With r²SCAN, we obtain for ZnSnAsP (space group Cc) a powder d of 119 pm/V, a largest d with pump and harmonic polarised alike of 188 pm/V and a Miller ratio of 0.091 pm/V.

Calculations on Al2GeTe (space group I-42d, #122) with r²SCAN yield a powder d of 60.1 pm/V, a largest d with pump and harmonic polarised alike of 82.2 pm/V and a Miller ratio of 0.082 pm/V.

Calculations on hexagonal KLiSO4 with r²SCAN yield a powder d of 0.46 pm/V, a largest d with pump and harmonic polarised alike of 0.72 pm/V and a Miller ratio of 0.278 pm/V.

Calculations on B2S2O9 (space group C2, #5) with r²SCAN yield a powder d of 0.87 pm/V, a largest d with pump and harmonic polarised alike of 1.28 pm/V and a Miller ratio of 0.217 pm/V.